When C3Dy2U [No. 12] is calculated with r²SCAN, the V/N is 16.0 A^3/atom.
We ran r2SCAN+rVV10 on Ba<sub>2</sub>YSe<sub>3</sub> [C2/m] and found that its V/N is 30.9 A^3/atom.
We ran SCAN+rVV10 on Ga<sub>7</sub>N<sub>2</sub>P<sub>2</sub>As<sub>3</sub> [R3m] and found that its V/N is 18.5 A^3/atom.
When Cd2HgZnS4 [Pmm2] is calculated with r²SCAN, the V/N is 23.9 A^3/atom.